With r2SCAN+rVV10, we obtain for Y2N (space group R-3m) a lightness in the CIE L*a*b* color space of 68, a CIE a* of 1, a color parameter b* of 22 and a CIELAB chroma C* of 22.

With DFT-r2SCAN, we obtain for Y5Pd4Ga (space group P4/mmm) a lightness in the CIE L*a*b* color space of 76, a CIE a* of -1, a color parameter b* of 10 and a CIELAB chroma C* of 10.